Simulation summary

Task: estimate the optB88-vdW result for Ba2CaScSb2 (P-4m2).
Answer: volume of the unit cell 214.1 Å³ and number of formula units Z 1